First-principles data

Calculations on Ti-site Co in Ca₂O₈Ti₃ (space group #12) (Wyckoff position 2a (0, 0, 0)) with r²SCAN with HSE06 band edges (remark: further charges may be stable) yield a FWHM at 300 K of the luminescence from electron capture by a centre of charge 0 of 0.60 eV.

Calculations on NaCrSe2 (space group R-3m) with r²SCAN and HSE06 yield a maximum polar LO phonon wavenumber of 283 cm⁻¹.

With r2SCAN meta-GGA, we obtain for CaPd₂Zn₅ (space group #71) a mass density of 6.89 g/cm^3.

With r2SCAN meta-GGA, we obtain for Be on Al's site next to a vacancy of Al in zinc-blende AlAs (space group F-43m) (remark: Be_Al–v_Al can rearrange into a lower defect; v_Al can rearrange into a lower defect) a binding energy E_b (Be_Al[-1] + V_Al[-1] -> (Be_Al–V_Al)[-2], isolated defects minus complex) of -0.18 eV, a binding energy E_b (Be_Al[-1] + V_Al[-2] -> (Be_Al–V_Al)[-3], isolated defects minus complex) of -0.45 eV and a binding energy E_b (Be_Al[-1] + V_Al[-3] -> (Be_Al–V_Al)[-4], isolated defects minus complex) of -1.11 eV.

With HSEsol+SOC, we obtain for GaSc₃Zn₂ (space group #164) ((0001)-plane biaxial strain: +1.6%, cell clamped out of plane) a density of electronic states g(E) within roughly 0.2 eV on either side of the Fermi level of 0.510 states/eV per atom, an E(ε) − E(0) of 6.716 meV atom⁻¹ and a direction-averaged in-plane stress σ_ip (positive for tension) of 3.449 GPa.

Calculations on AlO₄RbSi (space group #33) with r2SCAN meta-GGA yield a maximum polar LO phonon wavenumber of 1170 cm⁻¹.

Calculations on Cr₂GeTe₆ (space group #162) with HSE06 hybrid DFT yield a calculated bandgap energy of 0.00 eV.

Calculations on LiCuMnCl4 (space group Imma) with r²SCAN+U yield a number of 3d electrons per copper atom in filled states of 9.9, a copper 3d band centre (filled states only, valence band top at zero) of -0.43 eV, a number of 3d electrons per manganese atom in filled states of 5.2, a manganese 3d band centre (filled states only, valence band top at zero) of -4.29 eV, a number of 3p electrons per chlorine atom in filled states of 5.7 and a chlorine 3p band centre (filled states only, valence band top at zero) of -4.21 eV.

With r²SCAN+rVV10, we obtain for Ag₃SbTe₃ (space group #148) a total magnetic moment per atom of 0.00 μB per atom.

Calculations on Ba₂S₅W (space group #107) with r²SCAN + SOC (remark: The undoped crystal's own electrons and holes change the coefficient by 10 μV/K or more up to 10¹⁸ per cm³ at 600 K and up to 10¹⁹ at 900 K, and the second set's often at heavier doping and lower temperature too. Those values hang on the gap, and on giving electrons and holes the same relaxation time. r2SCAN usually makes a gap too narrow. HSE06 gives these bands a gap of 1.20 eV) yield an intrinsic a-axis conductivity normalised by the relaxation time τ at 600 K of 0.0097 ×10¹⁸ per Ω m s, an intrinsic a-axis conductivity normalised by the relaxation time τ at 900 K of 0.15 ×10¹⁸ per Ω m s, an undoped electrical conductivity over relaxation time along the c axis at 600 K of 0.0020 ×10¹⁸ per Ω m s and an undoped electrical conductivity over relaxation time along the c axis at 900 K of 0.030 ×10¹⁸ per Ω m s.

Calculations on Pb3PtS7Te (space group R3m) with GW (G₀W₀@r²SCAN) yield a calculated bandgap energy of 1.22 eV.

With PET-OMat-S (machine-learned potential), we obtain for AgCdNi₂Sc₄ (space group #166) (same cell size and shape as Sc₄AgNi₂Zn) a Hill shear modulus of 25.13 GPa, a polycrystalline Young's modulus (Hill) of 69.78 GPa, an elastic stiffness constant C11 of 143.8 GPa, an elastic stiffness constant C12 of 88.32 GPa, an elastic stiffness constant C13 of 80.55 GPa and an elastic stiffness constant C33 of 150.0 GPa.

With r2SCAN meta-GGA, we obtain for Ca5Au2 on ZnO(10-10) a specific interfacial energy of -2.81 J/m².

With r2SCAN meta-GGA, we obtain for BiCuS₃ (space group #62) a mean Bi Bader volume of 22.3 Å^3, a mean Cu Bader volume of 14.2 Å^3 and a mean S Bader volume of 25.7 Å^3.

With AMSET without the carriers' screening of phonons (r²SCAN's bands fitted to HSE06's, with spin-orbit coupling), we obtain for CaPb₄Te₅ (space group #87) (temperature: 600, bands: hse06, carriers: holes, doping: 19) a Seebeck coefficient calculated with AMSET at 600 K and a hole concentration of 10¹⁹ cm⁻³ of 388 μV K⁻¹, an AMSET power factor S²σ at optimal hole doping at 600 K of 24.7 μW/(cm K²), a peak thermoelectric power factor (PF) for holes along the most favorable axis calculated with AMSET at 600 K of 25.1 μW/(cm K²), a ratio of the maximum p-type power factor along the best axis to the worst-axis power factor at the same carrier concentration (AMSET, 600 K) of 1.1 and a ZT_max (p-type, T = 600 K, κ_ph assumed) of 0.97.

Calculations on BiGd₃O₃ (space group #12) with r²SCAN shifted to the HSE06 gap yield a principal refractive index at 589 nm (13° from a) of 3.09, a refractive index for 589 nm light polarised parallel to the b-axis of 3.62 and a refractive index at 41° from [001] at a wavelength of 589 nm of 4.00.